First-principles data

ZrNiCu2 (space group No. 6) by r2SCAN → unit cell volume 331.0 Å³, number of atoms in the cell 24
SrFe3Si2 (space group P63/mmc) by r2SCAN → cell volume V 202.0 Å³, number of atoms in the cell 12
orthorhombic cadmium diphosphide by r²SCAN+rVV10 → volume of the unit cell 276.5 Å³, number of atoms in the cell 12, volume per atom 23.04 Å³
ordered PbHf0.5Zr0.5O3 (space group No. 123) by PBE → volume of the conventional unit cell (10 atoms) 145.2 Å³
LiBa2(BO3)F2 (space group No. 113) by r2SCAN → cell volume V (18 atoms) 252.0 Å³
GeZrO3 (space group No. 38) by SevenNet-l3i5 (machine-learned potential) → volume of the conventional unit cell 148.5 Å³, number of atoms in the cell 10
NpAlGa (space group P63/mmc) by LDA → cell volume (6 atoms) 103.0 Å³
Ca3STe2 (space group P-3m1) by r2SCAN → volume of the conventional unit cell (Z = 1) 175.4 Å³
orthorhombic gallium iron oxide by r2SCAN → conventional cell volume (40 atoms) 415.6 Å³
Ga2AlSbTe6 (space group No. 2) by r²SCAN+rVV10 → unit-cell volume (40 atoms) 1311 Å³
Rh3Co4Ag (space group No. 25) by r2SCAN → volume of the conventional unit cell (8 atoms) 104.0 Å³
Ba2IrNi (space group No. 160) by r²SCAN+D3(BJ) → unit cell volume (hexagonal axes) 394.9 Å³, number of formula units Z 3
La2CuAl (space group No. 123) by vdW-DF-cx → conventional cell volume (4 atoms) 99.18 Å³
NaBaZrBiO6 (space group No. 129) by r2SCAN → unit cell volume 289.9 Å³, number of formula units Z 2
B4NP2As (space group Pmm2) by r²SCAN+SOC → volume of the conventional unit cell 85.10 Å³, number of formula units Z 1
Mo2Co (space group No. 140) by EAM (force field) → unit cell volume 171.8 Å³, number of atoms in the cell 12